Calculated properties

Calculations on C10H12Ag2N2O6S8 (space group P21/c) with r²SCAN+rVV10 yield a conventional cell volume of 994.4 Å³ and a number of atoms in the cell of 80.
With DFT-r2SCAN, we obtain for AcGa(PO$_{4}$)$_{2}$ (space group P-3) a conventional cell volume of 147.1 Å³ and a number of formula units Z of 1.
With PET-OMAD-S (machine-learned potential), we obtain for CsK$_{2}$ScP$_{2}$O$_{8}$ (space group P-3m1) a conventional cell volume (Z = 1) of 204.5 Å³.
Calculations on B2 VRu (space group Pm-3m) with DFT-r2SCAN yield a conventional cell volume (2 atoms) of 26.63 Å³ and a volume per atom of 13.31 Å³.
With DFT-PBEsol, we obtain for CaNb$_{2}$O$_{6}$ (space group P4/mmm) a conventional cell volume (9 atoms) of 120.0 Å³.
Calculations on ordered Zr$_{0.5}$Ti$_{0.5}$O$_{2}$ (space group Pmmm) with SevenNet-l3i5 (machine-learned potential) yield a conventional cell volume (12 atoms) of 145.1 Å³.
Calculations on AgAuBi (space group F-43m) with DFT-r2SCAN yield a conventional cell volume of 290.4 Å³ and a number of atoms in the cell of 12.
Calculations on Li$_{3}$LaPd$_{2}$ (space group P6/mmm) with DFT-r2SCAN yield a conventional cell volume (Z = 1) of 111.7 Å³.
With r²SCAN+rVV10, we obtain for InAlOTe$_{2}$ (space group Cm) a conventional cell volume (10 atoms) of 295.3 Å³.
With DFT-r2SCAN, we obtain for Pt$_{2}$AuGa (space group P4/nmm) a conventional cell volume (Z = 2) of 123.8 Å³.
With DFT-r2SCAN, we obtain for MgPb$_{3}$Se$_{2}$Te$_{2}$ (space group R3m) a conventional cell volume (hexagonal axes, 24 atoms) of 718.0 Å³.
With PET-OMat-S (machine-learned potential), we obtain for RuIrNiAl$_{3}$ (space group P3m1) a conventional cell volume (6 atoms) of 78.74 Å³ and a volume per atom of 13.12 Å³.
With MACE-MPA-0 (machine-learned potential), we obtain for Mg2CdZnO4 (space group R3m) a conventional cell volume (hexagonal axes) of 257.8 Å³ and a number of atoms in the cell of 24.
Calculations on Ga6Al2P5Sb3 (space group R3m) with PET-OMAD-S (machine-learned potential) yield a conventional cell volume (hexagonal axes, 48 atoms) of 1112 Å³ and a volume per atom of 23.17 Å³.
Calculations on Mn$_{2}$IrGe (space group P4/mmm) with DFT-r2SCAN yield a conventional cell volume of 56.28 Å³ and a number of atoms in the cell of 4.
With DFT-PBEsol, we obtain for ordered Si$_{0.5}$Ge$_{0.5}$ (space group I2$_{1}$3) a conventional cell volume of 308.0 Å³ and a number of atoms in the cell of 16.
With PET-OMat-S (machine-learned potential), we obtain for AlGa$_{3}$AsSb$_{3}$ (space group P3m1) a conventional cell volume of 228.7 Å³, a number of formula units Z of 1 and a volume per atom of 28.58 Å³.
Calculations on PdAl (space group P2$_{1}$3) with EAM (force field) yield a conventional cell volume (8 atoms) of 128.7 Å³.
Calculations on ZnPtF$_{6}$ (space group P-31c) with DFT-PBEsol yield a conventional cell volume (Z = 2) of 195.8 Å³ and a volume per atom of 12.24 Å³.
Calculations on Ba$_{16}$HgMn$_{7}$I$_{48}$ (space group P-1) with r²SCAN+U+rVV10 yield a conventional cell volume (Z = 1) of 2881 Å³ and a volume per atom of 40.01 Å³.
With DFT-r2SCAN, we obtain for YRhP (space group P-62m) a conventional cell volume of 153.9 Å³, a number of formula units Z of 3 and a volume per atom of 17.10 Å³.
With DFT-PBEsol, we obtain for Sc$_{3}$Si (space group Pm-3m) a conventional cell volume (Z = 1) of 76.83 Å³.
Calculations on IrCuGa3 (space group P3m1) with DFT-r2SCAN yield a conventional cell volume (Z = 1) of 77.65 Å³.
Calculations on B$_{3}$AlNSb$_{3}$ (space group R3m) with HSEsol yield a conventional cell volume (hexagonal axes, Z = 3) of 397.4 Å³ and a volume per atom of 16.56 Å³.